compound  space group  system  functional  result
MgHfZr  P21/m  2 + 2 superlattice  PET-MAD-S 1.6 (machine-learned potential)  average volume per atom 23.1 Å3/atom
CoFe5Ga2  Pbam  -  DFT-r2SCAN  heat of formation -0.13 eV per atom
HgMg2Se4Zn  I-42m  n-type carriers  HSE06 with spin–orbit coupling  largest ratio of power factor to scattering time at 300 K 1.6 ×10¹⁰ W/(m K² s); largest ratio of power factor to scattering time at 600 K 4.4 ×10¹⁰ W/(m K² s); largest ratio of power factor to scattering time at 900 K 7.8 ×10¹⁰ W/(m K² s)
AgAu2Ba8Ir  P2/m  -  DFT-r2SCAN  Poisson's ratio 0.33; ρ 5.21 g cm⁻³; bulk modulus under hydrostatic loading 18.0 GPa
Fm-3m BaO(100) on I41/amd BaCu2O2(001)  -  -  r2SCAN+rVV10  work of separation 1.61 J m⁻²; minimum interfacial distance 1.88 Å; dipole-induced potential shift at the interface -0.91 eV
Pt3Si3Ti2Zr  P3m1  -1% biaxial strain in the (0001) plane  DFT-PBEsol  reciprocal of the direction-averaged inverse hole effective mass 0.675 m_e; energy difference ΔE with respect to the unstrained lattice 3.554 meV per atom; avg. in-plane stress (+ = tension) -3.215 GPa
Na2Cu(C5O5)2·6H2O  P-1  -  r2SCAN+rVV10  n-type DOS effective mass 8.3 m_e; CB effective density of states at 300 K 6e+20 cm⁻³; energy of the next same-spin conduction band above the lowest conduction band 0.56 eV; separation between the spin-up and spin-down conduction band minima 0.62 eV; hole effective mass m_p* 4.8 m_e; valence-band density-of-states effective mass 3.7 m_e
BCaPd3Pt  P6/mmm  -  DFT-r2SCAN  CIE L* 78; a* value -2; CIELAB b* (+ yellow, − blue) 2; C* 3
Bi2O4Zn  C2/m  -  r2SCAN+rVV10  vibrational Helmholtz energy A_vib at 50 K 48 meV per atom; vibrational Helmholtz energy A_vib at 100 K 45 meV per atom; vibrational Helmholtz energy A_vib at 200 K 29 meV per atom; vibrational Helmholtz energy A_vib at 298 K 4 meV per atom; vibrational Helmholtz energy A_vib at 600 K -110 meV per atom; vibrational Helmholtz energy A_vib at 1000 K -319 meV per atom
Mg2Cd2TeSe3  C2  (101) surface, ending in Mg over Cd2TeSe3  r2SCAN+rVV10  calculated energy gap at the surface 1.97 eV
C5H6N4O4  P2_1/c  -  r2SCAN+rVV10  n(N 2p) per atom summed over filled states 2.5; barycentre of the filled part of the N 2p band referenced to the valence band edge E_v -5.37 eV
BiAlAsO6  P-31c  electrons  HSE06 with spin–orbit coupling  thermoelectric power at 300 K and a carrier density of 1e+18 cm⁻³ 4 uV/K; thermoelectric power at 300 K and a carrier density of 1e+19 cm⁻³ 4 uV/K; thermoelectric power at 300 K and a carrier density of 1e+20 cm⁻³ -1 uV/K; thermoelectric power at 300 K and a carrier density of 1e+21 cm⁻³ -33 uV/K